DFT results

Compound & Symmetry & Method & Calculated ΔE$_{g}$ (smallest vertical gap minus band gap, GLLB-SC) [eV] \\
\hline
SrMg5SbAs3 & P3m1 & GLLB-SC & 0.10 \\